First-principles data

Compound	Symmetry	Theory	Result
AgZnInSe3	Cm, monoclinic	GW (G0W0 from r2SCAN)	Z(VBM) 0.75; CBM quasiparticle weight Z 0.78
skutterudite ThOs4As12	-	GW (G0W0 from r2SCAN)	Z(VBM) 0.78; CBM quasiparticle weight Z 0.76; computed fundamental gap including spin–orbit effects 0.56 eV